Simulation summary

SnBr2 (Pnma, #62), +3% strain applied along the [001] axis by DFT-LDA -> electron effective mass 0.46 electron masses
AgAuGeO2 (C2/c, #15) by WC -> electron effective mass 0.30 electron masses
K3Ca2OsO6 (C2/m, #12) by DFT (r2SCAN) -> electron effective mass 9.10 electron masses
C3H4KN7O (P21, #4) by r²SCAN+rVV10 -> electron effective mass 6.30 electron masses
LaBiTe (Pnma, #62) by r²SCAN+rVV10 -> electron effective mass 0.46 electron masses
SrGaAsO (P63mc, #186) by DFT (r2SCAN) -> electron effective mass 0.14 electron masses
CsVO2(SO4) (Pbcm, #57) by DFT (r2SCAN) -> electron effective mass 4.50 electron masses
LiSH (Pmc21) by DFT (r2SCAN) -> electron effective mass 0.56 electron masses
LiLuPdGe (F-43m, #216) by LDA (VWN) -> electron effective mass 0.30 electron masses
Sc2SiO5 (Pnma, #62) by HLE17 -> electron effective mass 2.33 electron masses
BiSbSe4 (P-1, #2) by r²SCAN+D3(BJ) -> electron effective mass 0.20 electron masses
Na2PuSnCl8 (P2/m, #10) by r²SCAN+rVV10 -> electron effective mass 3.90 electron masses
Mg6SSe5 (P31m, #157) by PBEsol+D3(BJ) -> electron effective mass 0.20 electron masses
RbIBr2 (P63/mmc, #194) by DFT (r2SCAN) -> electron effective mass 0.90 electron masses
Sr3Pb5O8 (I4mm, #107) by hybrid DFT (HSE06) -> electron effective mass 0.82 electron masses
NaCaPbNbO6 (F-43m, #216) by hybrid DFT (HSE06) -> electron effective mass 0.30 electron masses
K2CaNpTe4 (P2/m) by r²SCAN+rVV10 -> electron effective mass 9.00 electron masses
Ca4ZrTi3Si4O20 (P-1, #2) by DFT (r2SCAN) -> electron effective mass 5.60 electron masses
Sm2(Se2O5)2(SeO3) (P21/c, #14) by r²SCAN+rVV10 -> electron effective mass 4.70 electron masses
K2SnCl2F4 (I4/mmm) by DFT (r2SCAN) -> electron effective mass 0.70 electron masses
Ca2AlTaO6 (I4/m, #87) by DFT (r2SCAN) -> electron effective mass 1.30 electron masses
Rb3HgCl5 (I4/mcm, #140) by r²SCAN+rVV10 -> electron effective mass 0.84 electron masses
Ba2CuAlF9 (P21, #4) by DFT (r2SCAN) -> electron effective mass 11.00 electron masses
Sr3SnN (C2/m, #12) by r²SCAN+rVV10 -> electron effective mass 0.29 electron masses
AcZnAsO (P4/nmm, #129) by DFT (r2SCAN) -> electron effective mass 0.24 electron masses
CsBC3ClF9 (P213) by DFT (r2SCAN) -> electron effective mass 6.60 electron masses
Mg2In2S5 (P-3m1, #164) by r²SCAN+rVV10 -> electron effective mass 0.24 electron masses
C6H2F4O2 (P21/c), at 1 GPa by r²SCAN+D3(BJ) -> electron effective mass 0.60 electron masses
In2S3 (Cc, #9), -3% strain applied along the [010] axis by PBEsol+D3 -> electron effective mass 0.23 electron masses
Na2CrF8 (C2/m, #12) by DFT (r2SCAN) -> electron effective mass 15.00 electron masses
NaV5Br12 (P1, #1) by r²SCAN+U+rVV10 -> electron effective mass 17.00 electron masses
FrSnSb (P63mc, #186) by r²SCAN+rVV10 -> electron effective mass 0.17 electron masses